Computed values

Q: What does r²SCAN + SOC give for n-type conduction in La4As2O4S5 in P1, no. 1?
A: The highest power factor over relaxation time (300 K) is 11 ×10¹⁰ W/(m K² s), the highest power factor over relaxation time (600 K) is 16 ×10¹⁰ W/(m K² s) and the highest power factor over relaxation time (900 K) is 18 ×10¹⁰ W/(m K² s).

Q: What does r²SCAN shifted to the HSE06 gap give for PrNdCu2O2S2 in P4mm, no. 99 (remark: 4f levels left out)?
A: The onset of direct absorption at 1 per μm is 2.94 eV, the calculated onset above band gap is 0.06 eV, the onset of direct absorption at 10 per μm is 3.70 eV, the direct absorption at 589 nm is 0.00 per μm and the efficiency of an ideal solar cell 0.5 μm thick by direct absorption is 5.0 %.

Task: estimate the r2SCAN result for intermetallic YNiSn4 in Cmmm, no. 65.
Answer: electrons per atom (filled shells, Y 4d) 2.2, band centre from the Fermi level (filled shells, Y 4d) -2.34 eV, electrons per atom (filled shells, Ni 3d) 9.0, band centre from the Fermi level (filled shells, Ni 3d) -2.31 eV, electrons per atom (filled shells, Sn 5s) 1.4 and band centre from the Fermi level (filled shells, Sn 5s) -7.63 eV

Q: What does r²SCAN+rVV10 give for Fm-3m NdN(100) on Pm-3m Sr3BiN(100)?
A: The work of separation is 1.02 J/m² and the shortest distance across is 2.36 Å.

Task: estimate the r2SCAN result for the sodium neptunium titanium oxide Na2NpTiO6 in P4mm, no. 99.
Answer: energy above hull 69 meV/atom, cohesive energy 5.63 eV/atom, density 5.38 g/cm³ and formation energy with spin-orbit coupling -2.839 eV/atom

Task: estimate the revTPSS result for intermetallic CrRuFe2 in P4/mmm, no. 123 (remark: doubtful).
Answer: formation energy 0.09 eV per atom

Q: What does DD-RSH-CAM give for the P_Si defect in forsterite (dimagnesium silicate)?
A: The transition level above valence band (+1/-1) is 7.64 eV and the transition level below conduction band (+1/-1) is 1.47 eV.

Task: estimate the r²SCAN+rVV10 result for KUOS2 in P21/m.
Answer: volume 24.8 Å³ per atom